First-principles data

Formula; Symmetry; System; Method; Remark; Result
orthorhombic Zr2RuB6; Pbam, orthorhombic; -; r2SCAN; -; "reflectance (450 nm) 47 %; reflectance (550 nm) 47 %; reflectance (633 nm) 50 %; reflectance (650 nm) 50 %"
BiPt on amorphous Al2O3; -; -; r2SCAN; a learned potential made the glass; "work function of the parted electrode 3.87 eV; unrelaxed work of separation 0.153 J/m²"
orthorhombic Pd6TeSe; Amm2, orthorhombic; -; r2SCAN; -; "unscreened plasma energy of free electrons 3.89 eV; least unscreened plasma energy over polarisations 2.97 eV; plasmonic quality −ε1/ε2 at 633 nm 0.17; sunlight absorbed by an opaque piece 40 %; daylight through a 10 nm film 28 %; width of hyperbolic range 0.00 eV"
orthorhombic cesium triborate (CsB3O5); P212121, orthorhombic; at T = 300 K; r2SCAN; -; median speed (heat carriers) 1.9 km/s